Compound	Space group	System	Theory	Result
α-MnSO$_{4}$	-	(011) facet, top layer 2 O, then 2 O and S	r2SCAN+U	change in distance of the outermost O atoms from the slab midplane on relaxation -0.08 Å
Hf13S24	P-1	(001) surface, ending in S (out of 4 S) over half a plane of Hf, 3 S (out of 4 S), 2 Hf, 4 S, 2 Hf, 4 S and 3 Hf	DFT (r2SCAN)	change in distance of the outermost S atoms from the slab midplane on relaxation -0.06 Å
Ba2YbSbO6	Fm-3m	(110) surface, ending in 2 O over Ba2YbSbO2	DFT (r2SCAN)	change in distance of the outermost O atoms from the slab midplane on relaxation -0.19 Å
Mn$_{3}$As$_{2}$	#12	(101) facet, top layer a half-occupied layer of Mn, then a half-occupied layer of Mn, As, As, 2 Mn, a half-occupied layer of Mn, a half-occupied layer of Mn and As	DFT (r2SCAN)	change in distance of the outermost Mn atoms from the slab midplane on relaxation -0.26 Å
Na2Se2	P63/mmc	(10-10) surface, ending in Na (out of NaSe2) over 2 Se (out of NaSe2) and 2 Na	r2SCAN+rVV10	change in distance of the outermost Na atoms from the slab midplane on relaxation -0.27 Å
SrMgPdSn2	P4/nmm	(101) surface, ending in Sr over MgSn	DFT (r2SCAN)	change in distance of the outermost Sr atoms from the slab midplane on relaxation -0.34 Å
Cs$_{3}$NaPt$_{2}$(CN)$_{8}$·3H$_{2}$O	#15	(010) facet, top layer Cs (out of CsH$_{2}$), then Pt$_{2}$C$_{8}$N$_{6}$, 2 N, 2 H (out of CsH$_{2}$) and 4 H	r2SCAN+rVV10	change in distance of the outermost Cs atoms from the slab midplane on relaxation -0.11 Å
Ba3MgNb2O9	P-3m1	(01-12) surface, ending in half a plane of O over BaNbO	DFT (r2SCAN)	change in distance of the outermost O atoms from the slab midplane on relaxation 0.38 Å
CrAlLa$_{3}$S$_{7}$	#4	(100) facet, top layer La, then LaS$_{2}$	DFT (r2SCAN)	change in distance of the outermost La atoms from the slab midplane on relaxation -0.48 Å
Cu$_{4}$P$_{3}$Se$_{4}$	#2	(011) facet, top layer Se, then Cu	DFT (r2SCAN)	change in distance of the outermost Se atoms from the slab midplane on relaxation 0.07 Å
Ru$_{2}$YGe$_{2}$	#139	(103) facet, top layer Ru, then Ge	DFT (r2SCAN)	change in distance of the outermost Ru atoms from the slab midplane on relaxation -0.14 Å
Sr2ZnRuO6	C2/m	(31-1) surface, ending in O over O	DFT (r2SCAN)	change in distance of the outermost O atoms from the slab midplane on relaxation -0.17 Å
TiCs$_{3}$Cl$_{6}$	#15	(100) facet, top layer a half-occupied layer of TiCl$_{2}$, then Cl	r2SCAN+U+rVV10	change in distance of the outermost Cl atoms from the slab midplane on relaxation 0.31 Å; change in distance of the outermost Ti atoms from the slab midplane on relaxation -0.61 Å
Al2BiAs	I-42d	(110) surface, ending in Al over BiAs	r2SCAN+rVV10	change in distance of the outermost Al atoms from the slab midplane on relaxation -0.59 Å
In$_{2}$PtSr$_{2}$	#12	(001) facet, top layer In, then Sr	DFT (r2SCAN)	change in distance of the outermost In atoms from the slab midplane on relaxation -0.10 Å
UCr$_{2}$Ba$_{4}$S$_{9}$	#150	(10$\bar{1}$0) facet, top layer S, then a half-occupied layer of S and Ba	r2SCAN+rVV10	change in distance of the outermost S atoms from the slab midplane on relaxation -0.34 Å